DFT results

Al3InN3As (P3m1, no. 156) / r2SCAN / unit cell volume (8 atoms) 114.2 Å³
CdLaLiSb2 (Pmmm, no. 47) / LDA / unit cell volume 122.0 Å³ / number of formula units Z 1
NiTi2V2N3 (P21/m) / r2SCAN / unit cell volume (Z = 10) 801.6 Å³
V3MnNa2O8 (R3, no. 146) / SevenNet-0 (machine-learned potential) (remark: not the ground state) / unit cell volume (hexagonal axes, 42 atoms) 501.7 Å³
Tl2SmSr (P4/mmm, no. 123) / BEEF-vdW / unit cell volume 128.2 Å³ / number of formula units Z 1 / volume per atom 32.06 Å³
Os3Ge4As3 (Im-3m, no. 229) / r2SCAN / unit cell volume 661.2 Å³ / number of formula units Z 4 / volume per atom 16.53 Å³
Sn2Ge5Si (P3m1, no. 156) / PET-OMat-S (machine-learned potential) / unit cell volume 212.2 Å³ / number of formula units Z 1
Al4CoRh2 (R-3m, no. 166) / r2SCAN+rVV10 / unit cell volume (hexagonal axes, Z = 3) 294.3 Å³
AlSb (R-3m, no. 166) / r2SCAN / unit cell volume (hexagonal axes) 135.5 Å³ / number of formula units Z 3
BeF2 (P42/nmc, no. 137) / r2SCAN+rVV10 / unit cell volume 55.08 Å³ / number of formula units Z 2 / volume per atom 9.180 Å³
Ta12Au9PdN10 (Pmm2, no. 25) / r2SCAN / unit cell volume (32 atoms) 424.0 Å³
Te (Pm-3m, no. 221) / LDA / unit cell volume 30.69 Å³ / number of atoms in the cell 1
Zr6CuGe2 (P-62m) / PBEsol / unit cell volume 174.3 Å³ / number of formula units Z 1 / volume per atom 19.36 Å³
Ni6TaAs (P4/mmm, no. 123) / MACE-MPA-0 (machine-learned potential) / unit cell volume 96.84 Å³ / number of formula units Z 1
B2 AlSc / revTPSS / unit cell volume 37.74 Å³ / number of atoms in the cell 2
In3Sc4S (Cmmm, no. 65) / PET-OMAD-S (machine-learned potential) / unit cell volume (Z = 2) 361.0 Å³ / volume per atom 22.56 Å³
TlGaPBi (Cc, no. 9) / LDA / unit cell volume 447.6 Å³ / number of formula units Z 4 / volume per atom 27.98 Å³
Zr3Li (Cmcm, no. 63) / PET-MAD-S 1.6 (machine-learned potential) / unit cell volume (Z = 4) 353.3 Å³ / volume per atom 22.08 Å³
AlGaIn2P4 (Cm, no. 8) / GFN1-xTB (tight binding) / unit cell volume 382.1 Å³ / number of formula units Z 2
AgFr3F6 (C2/m, no. 12) / r2SCAN / unit cell volume 468.2 Å³ / number of formula units Z 2
MgWO4 (C2) / r2SCAN / unit cell volume (24 atoms) 305.3 Å³ / volume per atom 12.72 Å³
scheelite-type BaMoO4 (I41/a) / LDA / unit cell volume (24 atoms) 379.1 Å³ / volume per atom 15.79 Å³
WO3 (P-421m, no. 113) / LDA / unit cell volume (16 atoms) 219.2 Å³
MnCa4S5 (I-4, no. 82) / r2SCAN+rVV10 / unit cell volume (Z = 2) 571.2 Å³ / volume per atom 28.56 Å³